DFT results

r²SCAN run on Hf₄RhAg (P4/mmm, No. 123) finished: permittivity at 633 nm (ε1) = 5.6, permittivity at 633 nm (ε2) = 21
r²SCAN run on Nb₄GaB (P4/mcc, No. 124) finished: permittivity at 633 nm (ε1) = 1.9, permittivity at 633 nm (ε2) = 30
r²SCAN+rVV10 run on Ba2Pd4AuBi3 (P-4m2) finished: permittivity at 633 nm (ε1) = -2.3, permittivity at 633 nm (ε2) = 12
r²SCAN run on La₂CuSn₃ (Fmmm, No. 69) finished: permittivity at 633 nm (ε1) = 1.1, permittivity at 633 nm (ε2) = 17
r²SCAN run on Ag₈InSn₂ (C2/m, No. 12) finished: permittivity at 633 nm (ε1) = -12, permittivity at 633 nm (ε2) = 19
r²SCAN run on V₆MnSi (Pm3̄, No. 200) finished: permittivity at 633 nm (ε1) = -6.5, permittivity at 633 nm (ε2) = 29
r²SCAN run on Y₃Cu₂Ga₇ (R3̄m, No. 166) finished: permittivity at 633 nm (ε1) = 2.1, permittivity at 633 nm (ε2) = 35
r²SCAN run on Y₅MgAu₄ (P4/mmm, No. 123) finished: permittivity at 633 nm (ε1) = -4.0, permittivity at 633 nm (ε2) = 9.0
r²SCAN run on Y₂AgGa₃ (P6₃/mmc, No. 194) finished: permittivity at 633 nm (ε1) = -2.1, permittivity at 633 nm (ε2) = 17
r²SCAN run on BaMgInAl₂ (Imm2, No. 44) finished: permittivity at 633 nm (ε1) = 1.7, permittivity at 633 nm (ε2) = 27
r²SCAN run on Hf₄GeC₂ (Cmcm, No. 63) finished: permittivity at 633 nm (ε1) = 5.1, permittivity at 633 nm (ε2) = 12
r²SCAN run on WCrSi₄ (P4/mmm, No. 123) finished: permittivity at 633 nm (ε1) = 22, permittivity at 633 nm (ε2) = 9.6